We ran r²SCAN on Cu2 Rh1 Zn4 (space group Cmmm, #65) and found that its Rh 4d contribution to N(E_F) in states per eV per Rh atom is 0.51, its Cu 3d contribution to N(E_F) in states per eV per Cu atom is 0.090 and its Zn 3d contribution to N(E_F) in states per eV per Zn atom is 0.010.